Computed values

compound  symmetry  functional  film extinction coefficient at 365 nm  index of refraction of the film at 365 nm
Pr4Te3Se  R-3m  r2SCAN, with independent particles  0.73  2.53